Calculated properties

(310) tetragonal Ba11 Ca1 O16 Sr4 surface [I4/mmm] by r2SCAN meta-GGA → surface formation energy 0.6 J/m²
(101̄4) rhombohedral F3 Mo1 surface [R3̄c], F termination above MoF by r2SCAN+U → surface formation energy 1.2 J/m²
(001) orthorhombic Cs2 Se3 V1 surface [Cmcm] by r2SCAN meta-GGA → surface formation energy 0.2 J/m²
(101) monoclinic S1 Sn2 Te1 surface [P2₁/m] by r2SCAN+rVV10 (remark: perhaps lowered by a distortion) → surface formation energy 0.3 J/m²
(202̄3) hexagonal C2 N1 Ta3 surface [P6₃/mmc] by r2SCAN meta-GGA → surface formation energy 2.7 J/m²
(103) tetragonal Cu3 Ti1 surface [P4/nmm] by r2SCAN meta-GGA → surface formation energy 1.9 J/m²
(112̄4) hexagonal B4 Ta1 Zr1 surface [P6/mmm] by r2SCAN meta-GGA → surface formation energy 2.4 J/m²
(112̄0) hexagonal Co1 P2 W1 surface [P6₃/mmc], 4.9 Å film by optB86b-vdW (remark: doubtful: it includes the strain energy of another functional's geometry) → surface formation energy 2.5 J/m²